DFT results

vdW-DF-C09 gives the Co-Ag-Cu compound CoAgCu₂ [P-6m2, #187] (remark: another spin order may be lower) a magnetic moment of 1.63 μB per formula unit. r²SCAN predicts that Co₂GeSi [P2₁, #4] has a magnetic moment of 0.00 μB per formula unit.